Simulation summary

Q: What does M06-SX give for Ca2Zn3SSe4 (#160)?
A: The calculated band-gap energy is 2.53 eV.

Q: What does r2SCAN+rVV10 give for the (310) facet of cubic RbSrCl3 (remark: perhaps lowered by a distortion)?
A: The surface formation energy is 0.30 J m⁻².

Task: estimate the DFT-r2SCAN result for Sr2Ir4ZnGe3 (#115).
Answer: mean imaginary dielectric constant ε₂ due to interband transitions at wavelengths of 800 to 2500 nm 34

Q: What does r2SCAN+rVV10 give for InTeSe (#14)?
A: The G is 13.5 GPa, the Young's modulus E is 33.2 GPa, the ν is 0.23, the crystal density is 5.80 g/cm^3, the bulk modulus of elasticity is 19.6 GPa and the universal elastic anisotropy (AU) is 2.1.

Q: What does DFT-r2SCAN give for Ti5Ru4Ag (#123)?
A: The average Bader volume of Ti is 9.6 Å^3, the average Bader volume of Ru is 20.1 Å^3 and the average Bader volume of Ag is 21.5 Å^3.

Task: estimate the DFT-r2SCAN result for BaLaAu2Zn2 (P-3m1).
Answer: hyperbolic bandwidth 0.00 eV and mean imaginary dielectric constant ε₂ due to interband transitions at wavelengths of 800 to 2500 nm 40

Task: estimate the WC result for Mg4ZnSe5 (I4/m).
Answer: B0 67 GPa

Task: estimate the r2SCAN+rVV10 result for BaLaPt2Sb2 (#164).
Answer: mean imaginary dielectric constant ε₂ due to interband transitions at wavelengths of 800 to 2500 nm 18